DFT results

## Al₈Rh₂Si in C2/m
r2SCAN results
elastic constant (C11): 235 GPa
elastic constant (C12): 85.1 GPa
elastic constant (C13): 68.1 GPa
elastic constant (C22): 170 GPa
elastic constant (C23): 84.0 GPa
elastic constant (C33): 265 GPa

## PdCu₂Tl₃Br₈ in P3̄m1
r²SCAN+rVV10 results
sizes of spin moments (with spin-orbit coupling, Pd): 0.39 μB
net spin moment (with spin-orbit coupling): 0.78 μB per formula unit

## Mg6Ge2Si in Immm
r2SCAN results
static permittivity: 19.6

## CuSc2O in R3m, +3% biaxial strain in the (0001) plane
LDA results
volume: 14.1 Å³ per atom